PBEsol predicts that Cs₂CdS₂O₆ in R3̄m, rhombohedral has a unit cell volume (hexagonal axes) of 574.3 Å³ and a number of atoms in the cell of 33. HSE06 predicts that InSb in Pmna, orthorhombic has a unit cell volume of 447.7 Å³ and a number of atoms in the cell of 16. PBEsol gives CSi₂ in Imma, orthorhombic a cell volume V of 145.6 Å³ and a number of formula units Z of 4. SevenNet-0 (machine-learned potential) gives SnC5Si2 in I-4 a unit cell volume (16 atoms) of 164.2 Å³. PET-MAD-S 1.6 (machine-learned potential) predicts that MnP-type PdSi in Pnma, orthorhombic has a unit cell volume (Z = 4) of 117.9 Å³. OFR2 gives NiAuSn₂ in P3̄m1, trigonal a conventional cell volume (Z = 1) of 76.95 Å³ and a volume per atom of 19.24 Å³. r2SCAN+U predicts that Li₃Fe₂O₆ in Fdd2, orthorhombic has a volume of the unit cell (88 atoms) of 800.8 Å³. PBEsol predicts that LiGaTi2O6 in Cm has a unit-cell volume of 214.4 Å³ and a number of atoms in the cell of 20. r²SCAN predicts that RuSi in P4/nmm, tetragonal has a unit cell volume (Z = 2) of 52.75 Å³. HSE06 predicts that Nb₃AsP₂ in P6̄m2, hexagonal has a volume of the conventional unit cell (6 atoms) of 97.20 Å³. r²SCAN predicts that rock salt KF has a unit cell volume of 150.4 Å³ and a number of formula units Z of 4. r²SCAN predicts that Pb₂SeTe in Pmmn, orthorhombic has a conventional cell volume (8 atoms) of 260.8 Å³.